First-principles data

| Crystal | Space group | System | Theory | Remark | Result |
|---|---|---|---|---|---|
| triclinic UTe₄Br₅ | P1̄ | - | r²SCAN+rVV10 | - | energy above hull 0.0 meV/atom; cohesive energy 3.20 eV/atom; density 5.42 g/cm³; formation energy with spin-orbit coupling -0.862 eV/atom |
| (SiO₂)₀.₆₆₇(La₂O₃)₀.₂₆₇(B₂O₃)₀.₀₆₇ glass | - | - | r²SCAN+rVV10 | a learned potential made the glass; this method failed its lab check; its conductivities tend to be low | Allen-Feldman thermal conductivity (600 K) 0.711 W/(m K) |
| orthorhombic Sr₂CdAs₂ | Cmc2₁ | electrons as charge carriers | r²SCAN + SOC | - | highest power factor over relaxation time (with a coefficient of at least 100 microvolt per K, 300 K) 1.4 ×10¹⁰ W/(m K² s); highest power factor over relaxation time (with a coefficient of at least 100 microvolt per K, 600 K) 3.9 ×10¹⁰ W/(m K² s); highest power factor over relaxation time (with a coefficient of at least 100 microvolt per K, 900 K) 11 ×10¹⁰ W/(m K² s) |
| rhombohedral AuRhS₂ | R3̄m | - | r²SCAN | - | bulk over shear modulus 3.19; longitudinal sound speed 4.55 km/s; transverse sound speed 2.14 km/s; mean sound speed 2.41 km/s; Debye temperature 269 K; minimum lattice thermal conductivity 0.69 W/(m K) |
| HfSiO4 | - | K migration by the interstitial mechanism, zircon-type, charge +1 | RPA+ on HSE06's orbitals | this method missed its lab check | migration barrier (along [0 0 1]) 0.04 eV |
| hexagonal La₃BeInS₇ | P6₃ | T/K = 300 | r²SCAN | - | cubic forces at classical thermal displacements percent of harmonic 19; four phonon percent of heat carrying phonons scattering 5; tunnelling percent of conductivity 14 |
| rhombohedral Sc₃FeSe₆ | R3̄ | - | HSE | doubtful: the run may have ended in a false, metastable or unconverged electronic or spin state | net moment 0.40 μB/atom |
| monoclinic SnVTe₄ | C2/m | - | r²SCAN+rVV10 | - | plasma frequency 2.18 eV; rms Fermi velocity 3.46 ×10⁵ m/s; resistivity times mean free path 38.4 ×10⁻¹⁶ Ω m²; lowest plasma frequency 1.31 eV; highest plasma frequency 3.06 eV; resistivity times mean free path along best axis 21.0 ×10⁻¹⁶ Ω m² |
| TeO3 | C2/m | sheet, 3 layers | r²SCAN+D3(BJ) | - | cleavage energy 0.30 J/m2 |
| tetragonal CrSnIrO₆ | P4₂nm | - | r²SCAN+U | - | magnetisation 0.12 T |
| tetragonal Ta₃Te₂ | I4/mmm | - | r²SCAN+rVV10 | - | bulk modulus 69 GPa |
| 2H-chromium disulfide | - | - | RPA@PBEsol | doubtful: it includes the strain energy of another functional's geometry | energy of formation -0.82 eV/atom |
| monoclinic Na₂Sr₃PaS₆ | C2/m | - | r²SCAN+rVV10 | - | electron density of states mass 0.68 m_e; effective density of conduction states at 300 K 1.4e+19 per cm³; distance to the next conduction band of its spin 0.20 eV; distance to the conduction bottom of the other spin 0.14 eV; hole density of states mass 15 m_e; effective density of valence states at 300 K 1.4e+21 per cm³ |
| tetragonal Er₂Ti₃Si₄ | P4₁2₁2 | - | r²SCAN | - | nearest neighbours (Si–Si) 2.48 Å; nearest neighbours (Ti–Si) 2.55 Å; nearest neighbours (Er–Si) 2.81 Å |
| tetragonal LaBiCu₂O₂Se₂ | P4mm | substitutional Ni on the Cu site (Ni_Cu) | r²SCAN with HSE06 band edges | - | zero phonon line (hole capture at charge 0) 0.84 eV; relaxation energy (hole capture at charge 0) 0.26 eV; mean phonon energy (hole capture at charge 0) 18 meV; lower bound on the Huang Rhys factor (hole capture at charge 0) 14.2; classical barrier to nonradiative capture (hole capture at charge 0) 0.33 eV; emission peak if radiative (hole capture at charge 0) 0.58 eV |
| CuMnS4 | P21/c | - | r²SCAN | - | nearest neighbours (S–S) 2.05 Å; nearest neighbours (Cu–S) 2.45 Å; nearest neighbours (Mn–S) 2.52 Å |
| Tl2CrO4 | C2/m | - | HSE | - | electronic permittivity 4.35; refractive index 2.09; birefringence 0.115; reflectance below the gap 0.124; electronic polarisability 15.7 Å³ per formula unit |
| SrMg2ZnSn | I4mm | - | r²SCAN | - | mean interband ε2 from 800 to 2500 nm 14 |
| triclinic Na₂Ni(C₅O₅)₂·6H₂O | P1̄ | - | r²SCAN+U+rVV10 | - | shear modulus 10.2 GPa; Young's modulus 27.2 GPa; Poisson ratio 0.33; density 2.03 g/cm³; hydrostatic bulk modulus 21.0 GPa; universal anisotropy index 4.7 |
| orthorhombic ordered Hg₀.₅Cd₀.₅S | Pna2₁ | substitutional Co on the Cd site (Co_Cd), at the allowed chemical potentials that minimize its formation energy | r²SCAN+rVV10 with HSE06 band edges | - | formation energy with Fermi level in mid gap 0.25 eV |
| thortveitite-type scandium pyrogermanate | - | - | r²SCAN0 | - | static permittivity 13.4 |
| monoclinic La₄Sb₂AsTe | P2/m | - | r²SCAN+rVV10 | - | elastic constant (C46) 21.1 GPa |
| cubic HfN(100)/hexagonal BaAg₅(101̄0) | - | - | r²SCAN+rVV10 | - | work of separation 1.72 J/m²; shortest distance across 2.43 Å; contact potential -1.97 eV |
| orthorhombic TlLaCdSe₃ | Cmcm | - | r²SCAN+rVV10 | - | theoretical least direct gap with spin-orbit coupling 1.96 eV |